Computed values

DFT-r2SCAN run on TiCoRuCu [F-43m] finished: conventional cell volume (Z = 4) = 206.0 Å³
DFT-r2SCAN run on Ba2MgIr4Si4 [Cmcm] finished: volume of the unit cell = 872.5 Å³, number of formula units Z = 4
SevenNet-l3i5 (machine-learned potential) run on BaPbZr2O6 [Imm2] finished: cell volume = 307.2 Å³, number of atoms in the cell = 20
DFT-r2SCAN run on TmZn3 [Pnma] finished: volume of the unit cell = 278.1 Å³, number of formula units Z = 4
DFT-PBEsol run on Y5Cu4Ga [P4/mmm] finished: cell volume V = 204.5 Å³, number of formula units Z = 1
PET-OMat-S+D3(BJ) (machine-learned potential) run on Cd2Hg2SeTe3 [Cm] finished: volume of the conventional unit cell = 535.4 Å³, number of formula units Z = 2, volume per atom = 33.46 Å³
DFT-r2SCAN run on Pt2NiSi [Fmmm] finished: cell volume V = 426.1 Å³, number of atoms in the cell = 32, volume per atom = 13.32 Å³
r²SCAN+rVV10 run on PbTiO4 [P21/c] finished: cell volume V (24 atoms) = 288.0 Å³
MACE-MPA-0 (machine-learned potential) run on LuAlNb2O8 [Cm] finished: volume of the conventional unit cell = 331.6 Å³, number of formula units Z = 2
DFT-r2SCAN run on LaLuMgIn [F-43m] finished: volume of the conventional unit cell (Z = 4) = 444.8 Å³, volume per atom = 27.80 Å³
DFT-r2SCAN run on SnHg2STe2 [P3m1] finished: volume of the unit cell = 196.5 Å³, number of formula units Z = 1
DFT-r2SCAN run on Cu3Au [I4/mmm] finished: conventional cell volume = 104.3 Å³, number of formula units Z = 2